DFT results

crystal & symmetry & method & result \\
\hline
CaN2 & I4/mmm & PET-OMAD-S (machine-learned potential) & volume of the unit cell 74.11 Å³; number of atoms in the cell 6 \\
tetragonal manganese germanide (MnGe$_2$) & I4/mcm, No. 140 & r2SCAN & volume of the unit cell (12 atoms) 182.4 Å³ \\
orthorhombic intermetallic NbFeRuIr & Pmmm, No. 47 & r2SCAN & volume of the unit cell (Z = 1) 57.40 Å³; volume per atom 14.35 Å³ \\
tetragonal lithium lutetium tungsten oxide (LiLuW$_2$O$_8$) & I$\bar{4}$, No. 82 & r2SCAN & volume of the unit cell 284.9 Å³; number of formula units Z 2 \\
orthorhombic intermetallic SmRhBi & Pnma, No. 62 & r2SCAN & volume of the unit cell (Z = 4) 277.7 Å³ \\
rhombohedral intermetallic Ag$_3$Sn & R$\bar{3}$m, No. 166 & PET-MAD-S 1.6 (machine-learned potential) & volume of the unit cell (hexagonal axes) 227.9 Å³; number of formula units Z 3 \\
trigonal Cd$_2$SeTe & P3m1, No. 156 & PBEsol & volume of the unit cell 124.3 Å³; number of formula units Z 1 \\
tetragonal intermetallic MoZn$_2$Al & P4/mmm, No. 123 & r2SCAN+rVV10 & volume of the unit cell 56.52 Å³; number of atoms in the cell 4 \\
PtTiGeSi & P4mm & LDA & volume of the unit cell (Z = 1) 59.26 Å³ \\
orthorhombic LuSCl & Pmmn, No. 59 & r2SCAN+rVV10 & volume of the unit cell 150.5 Å³; number of formula units Z 2; volume per atom 25.08 Å³ \\
ErVO4 & I41/amd & LDA & volume of the unit cell 298.3 Å³; number of formula units Z 4 \\
TiNbCo2Al2 & Pm & PET-OMat-S (machine-learned potential) & volume of the unit cell (Z = 1) 84.78 Å³ \\
cubic intermetallic MgFeIrSn & F$\bar{4}$3m, No. 216 & LDA & volume of the unit cell 229.3 Å³; number of formula units Z 4; volume per atom 14.33 Å³ \\
hexagonal intermetallic HfPt$_2$Ga & P6$_3$/mmc, No. 194 & PBEsol & volume of the unit cell (8 atoms) 134.1 Å³ \\
rhombohedral ordered Ge$_{0.4375}$Si$_{0.5625}$ & R3m, No. 160 & PET-OMAD-S (machine-learned potential) & volume of the unit cell (hexagonal axes, 48 atoms) 1013 Å³ \\
orthorhombic cadmium selenide & Cmcm, No. 63 & rev-vdW-DF2 & volume of the unit cell (Z = 4) 201.6 Å³ \\